Calculated properties

1. CsZnScS3 [Cmcm, no. 63]: DFT-PBEsol total magnetic moment 0.00 μB per formula unit
2. Fe5Ni3B4 [Pm, no. 6]: DFT-r2SCAN (remark: another spin order may be lower) total magnetic moment 12.87 μB per formula unit
3. Sn5Sb2Te8 [I4/mmm, no. 139]: DFT-r2SCAN total magnetic moment 0.00 μB per formula unit
4. Zr3PdCu2 [P4/mmm]: DFT-r2SCAN total magnetic moment 0.00 μB per formula unit
5. C40 tantalum disilicide: DFT-r2SCAN total magnetic moment 0.00 μB per formula unit
6. MoGeO4 [Pmmm, no. 47]: DFT-r2SCAN (remark: another spin order may be lower) total magnetic moment 1.25 μB per formula unit
7. HgCdTeS [R3m]: HSE06+D3 total magnetic moment 0.00 μB per formula unit
8. Fe6SiGe [P4/mmm]: WC total magnetic moment 10.04 μB per formula unit
9. LiTlNpF6 [P-31c]: r2SCAN+U total magnetic moment 3.00 μB per formula unit
10. Mg2TeS [I-42d, no. 122]: HSEsol total magnetic moment 0.00 μB per formula unit
11. Co3Ni3Cd2N2 [P-4m2, no. 115]: BLYP (remark: another spin order may be lower) total magnetic moment 3.69 μB per formula unit
12. Y2V2O7 [Fd-3m, no. 227]: r2SCAN+U total magnetic moment 2.00 μB per formula unit
13. LiCrS2 [P6_3mc, no. 186]: DFT-PBE total magnetic moment 0.00 μB per formula unit
14. Na2UO3 [C2/m, no. 12]: DFT-PBEsol total magnetic moment 2.00 μB per formula unit
15. C26H24Br2CuN4O8 [P-1, no. 2]: r2SCAN+rVV10 total magnetic moment 1.00 μB per formula unit
16. LiHF2 (lithium bifluoride) [I-4m2, no. 119]: DFT-HSE06 total magnetic moment 0.00 μB per formula unit
17. Mn2AlIn [P4/mmm, no. 123]: DFT-PBEsol (remark: another spin order may be lower) total magnetic moment 5.06 μB per formula unit
18. NaSnF3 (sodium trifluorostannate) [R3c, no. 161]: DFT-r2SCAN total magnetic moment 0.00 μB per formula unit
19. Co4Cu3Ni [Immm, no. 71]: DFT-r2SCAN (remark: another spin order may be lower) total magnetic moment 7.94 μB per formula unit
20. Hg2Au3Sc3S8 [R-3m]: r2SCAN+rVV10 total magnetic moment 0.00 μB per formula unit
21. KEuS2 [R-3m, no. 166]: DFT-r2SCAN (remark: the magnetic order is undecided) total magnetic moment 6.0 μB per formula unit
22. LaIn2PuTe4 [P2/m]: r2SCAN+rVV10 total magnetic moment 0.00 μB per formula unit
23. Th6N5 [C2/m, no. 12]: DFT-r2SCAN total magnetic moment 0.00 μB per formula unit
24. Fe5O4(PO4)2 [P-1, no. 2]: r2SCAN+U total magnetic moment 0.00 μB per formula unit